First-principles data

According to r²SCAN+rVV10 with HSE06 band edges, R-3m BaGeF6(11-20) on Imm2 SrSi6N8(100) has a valence band discontinuity ΔE_v (positive if higher in BaGeF6) of -4.78 eV and a conduction band discontinuity ΔE_c (positive if higher in BaGeF6) of -0.669 eV. At the r²SCAN+rVV10 with dielectric-dependent hybrid r²SCAN band edges level, tetragonal magnesium silicon arsenide (101) on top of tetragonal silver gallium sulfide (101), coincidence cell 3 (remark: this method missed its lab check) shows a valence band discontinuity ΔE_v (positive if higher in MgSiAs2) of 0.42 eV and a conduction band discontinuity ΔE_c (positive if higher in MgSiAs2) of -0.25 eV. According to r²SCAN+rVV10 with HSE06 band edges, trigonal SrMg2Sb2(0001) on top of trigonal hafnium disulfide (0001) has a valence band discontinuity ΔE_v (positive if higher in SrMg2Sb2) of 1.59 eV and a conduction band discontinuity ΔE_c (positive if higher in SrMg2Sb2) of 1.04 eV. According to r²SCAN+rVV10 with HSE06 band edges, cubic argon(111) on top of indium monoselenide (0001) [P6_3/mmc] has a valence band discontinuity ΔE_v (positive if higher in Ar) of -5.26 eV and a conduction band discontinuity ΔE_c (positive if higher in Ar) of 4.03 eV. According to r²SCAN+rVV10 with HSE06 band edges, cubic beryllium selenide (110) on top of cubic gadolinium oxide (110) (remark: 4f levels left out) has a valence band discontinuity ΔE_v (positive if higher in BeSe) of 2.18 eV and a conduction band discontinuity ΔE_c (positive if higher in BeSe) of 0.12 eV. According to r²SCAN+rVV10 with HSE06 band edges, monoclinic niobium pentoxide (100) on top of orthorhombic Ge2ON2(110) has a valence band discontinuity ΔE_v (positive if higher in Nb2O5) of -0.47 eV and a conduction band discontinuity ΔE_c (positive if higher in Nb2O5) of -0.83 eV. At the r²SCAN+rVV10 with HSE06 band edges level, orthorhombic thorium diselenide (101) on top of hexagonal molybdenum diselenide (0001), coincidence cell 2 shows a valence band discontinuity ΔE_v (positive if higher in ThSe2) of -0.873 eV and a conduction band discontinuity ΔE_c (positive if higher in ThSe2) of -1.22 eV. At the r²SCAN+rVV10 with HSE06 band edges level, cubic lithium telluride (110) on top of cubic boron arsenide (110) shows a valence band discontinuity ΔE_v (positive if higher in Li2Te) of -1.52 eV and a conduction band discontinuity ΔE_c (positive if higher in Li2Te) of -0.359 eV. According to r²SCAN+rVV10 with HSE06 band edges, orthorhombic zinc silicon nitride (100) on top of hexagonal aluminum nitride (10-10) has a valence band discontinuity ΔE_v (positive if higher in ZnSiN2) of 0.494 eV and a conduction band discontinuity ΔE_c (positive if higher in ZnSiN2) of -0.271 eV. According to r²SCAN+rVV10 with HSE06 band edges, cubic strontium titanate (110) on top of double perovskite tricalcium tungstate (010) has a valence band discontinuity ΔE_v (positive if higher in SrTiO3) of 0.57 eV and a conduction band discontinuity ΔE_c (positive if higher in SrTiO3) of -0.72 eV. According to r²SCAN+rVV10 with HSE06 band edges, trigonal titanium disulfide (0001) on top of cubic lead sulfide (100) has a valence band discontinuity ΔE_v (positive if higher in TiS2) of -0.586 eV and a conduction band discontinuity ΔE_c (positive if higher in TiS2) of -0.415 eV. At the r²SCAN+rVV10 with HSE06 band edges level, P-4m2 Ga2AsP(001) [zincblende (100)] on I41/a BaMoO4(001) shows a valence band discontinuity ΔE_v (positive if higher in Ga2AsP) of 4.47 eV and a conduction band discontinuity ΔE_c (positive if higher in Ga2AsP) of 0.70 eV. At the r²SCAN+rVV10 with HSE06 band edges level, cubic lanthanum phosphide (100) on top of chalcopyrite silver aluminum telluride (101) shows a valence band discontinuity ΔE_v (positive if higher in LaP) of 0.58 eV and a conduction band discontinuity ΔE_c (positive if higher in LaP) of -1.31 eV. According to r²SCAN+rVV10 with HSE06 band edges, tetragonal magnesium hydride (100) on top of orthorhombic magnesium heptaboride (011) has a valence band discontinuity ΔE_v (positive if higher in MgH2) of -2.27 eV and a conduction band discontinuity ΔE_c (positive if higher in MgH2) of 0.46 eV. At the r²SCAN+rVV10 with HSE06 band edges level, cubic strontium zirconate (100) on top of zircon-type hafnium silicate (110) shows a valence band discontinuity ΔE_v (positive if higher in SrZrO3) of 1.47 eV and a conduction band discontinuity ΔE_c (positive if higher in SrZrO3) of -0.970 eV. At the r²SCAN+rVV10 with HSE06 band edges level, I4/mmm Bi2O2Se(103) on F-43m GaAs(110) shows a valence band discontinuity ΔE_v (positive if higher in Bi2O2Se) of -0.89 eV. According to r²SCAN+rVV10 with HSE06 band edges, tetragonal hafnium oxide (101) on top of chalcopyrite zinc tin antimonide (101) has a valence band discontinuity ΔE_v (positive if higher in HfO2) of -4.27 eV and a conduction band discontinuity ΔE_c (positive if higher in HfO2) of 1.67 eV. According to r²SCAN+rVV10 with HSE06 band edges, tetragonal gold(I) iodide (001) on top of orthorhombic SrCaGe(100) has a valence band discontinuity ΔE_v (positive if higher in AuI) of -0.0170 eV and a conduction band discontinuity ΔE_c (positive if higher in AuI) of 1.23 eV. At the r²SCAN+rVV10 with HSE06 band edges level, cubic lead sulfide (100) on top of cubic cesium lead fluoride (100) shows a valence band discontinuity ΔE_v (positive if higher in PbS) of 0.914 eV and a conduction band discontinuity ΔE_c (positive if higher in PbS) of -1.40 eV. According to r²SCAN+rVV10 with HSE06 band edges, Pbca HfO2(001) on P41212 SiO2(001) has a valence band discontinuity ΔE_v (positive if higher in HfO2) of 0.24 eV and a conduction band discontinuity ΔE_c (positive if higher in HfO2) of -1.30 eV. According to r²SCAN+rVV10 with HSE06 band edges, orthorhombic CaNb2O4(011) on top of orthorhombic barium bromide (101) has a valence band discontinuity ΔE_v (positive if higher in CaNb2O4) of 3.53 eV and a conduction band discontinuity ΔE_c (positive if higher in CaNb2O4) of 0.431 eV. According to r²SCAN+rVV10 with HSE06 band edges, orthorhombic antimony trisulfide (100) on top of cubic zinc sulfide (110) has a valence band discontinuity ΔE_v (positive if higher in Sb2S3) of 0.26 eV and a conduction band discontinuity ΔE_c (positive if higher in Sb2S3) of -1.36 eV. At the r²SCAN+rVV10 with HSE06 band edges level, tetragonal AlInAs2(112) [zincblende (110)] on top of tetragonal BST50(100) [perovskite (110)] shows a valence band discontinuity ΔE_v (positive if higher in AlInAs2) of 3.11 eV and a conduction band discontinuity ΔE_c (positive if higher in AlInAs2) of 1.20 eV. According to r²SCAN+rVV10 with HSE06 band edges, P63mc CdBr2(0001) [4H polytype] on P63/mmc TlInS2(0001) has a valence band discontinuity ΔE_v (positive if higher in CdBr2) of -3.64 eV and a conduction band discontinuity ΔE_c (positive if higher in CdBr2) of -0.540 eV. According to r²SCAN+rVV10, tetragonal InGaSb2(100) [zincblende (110)] on top of tetragonal HgCdTe2(100) [zincblende (110)], coincidence cell 3 (remark: not checked against measurements) has a valence band discontinuity ΔE_v (positive if higher in InGaSb2) of 0.45 eV and a conduction band discontinuity ΔE_c (positive if higher in InGaSb2) of 0.26 eV. At the r²SCAN+rVV10 with dielectric-dependent hybrid r²SCAN band edges level, tetragonal AlInP2(112) [zincblende (110)] on top of tetragonal zinc tin phosphide (110), coincidence cell 2 (remark: not checked against measurements) shows a valence band discontinuity ΔE_v (positive if higher in AlInP2) of -0.37 eV and a conduction band discontinuity ΔE_c (positive if higher in AlInP2) of 0.22 eV. At the r²SCAN+rVV10 with HSE06 band edges level, rhombohedral RbHoO2(10-14) on top of hexagonal molybdenum diselenide (0001), coincidence cell 2 (remark: 4f levels left out) shows a valence band discontinuity ΔE_v (positive if higher in RbHoO2) of -0.0195 eV and a conduction band discontinuity ΔE_c (positive if higher in RbHoO2) of 3.64 eV. At the r²SCAN+rVV10 with HSE06 band edges level, Fm-3m CaF2(110) on P21/c La2Si2O7(011) shows a valence band discontinuity ΔE_v (positive if higher in CaF2) of -2.78 eV and a conduction band discontinuity ΔE_c (positive if higher in CaF2) of -0.233 eV. According to HSE, cubic aluminum arsenide (110) on top of tetragonal Ga2AsP(100) [zincblende (110)] (remark: not checked against measurements) has a valence band discontinuity ΔE_v (positive if higher in AlAs) of -0.28 eV and a conduction band discontinuity ΔE_c (positive if higher in AlAs) of -0.06 eV. According to r²SCAN+rVV10 with HSE06 band edges, orthorhombic AlInN2(100) [wurtzite (11-20)] on top of cubic cesium bromide (110) has a valence band discontinuity ΔE_v (positive if higher in AlInN2) of 1.24 eV and a conduction band discontinuity ΔE_c (positive if higher in AlInN2) of -1.81 eV. At the r²SCAN+rVV10 with HSE06 band edges level, zircon-type gadolinium vanadate (100) on top of trigonal Mg3Nb6O11(10-10) (remark: 4f levels left out) shows a valence band discontinuity ΔE_v (positive if higher in GdVO4) of -3.69 eV and a conduction band discontinuity ΔE_c (positive if higher in GdVO4) of -0.412 eV. At the r²SCAN+rVV10 with HSE06 band edges level, rhombohedral LaSb5O12(10-14) on top of orthorhombic germanium monosulfide (001) shows a valence band discontinuity ΔE_v (positive if higher in LaSb5O12) of -3.11 eV and a conduction band discontinuity ΔE_c (positive if higher in LaSb5O12) of -0.0942 eV.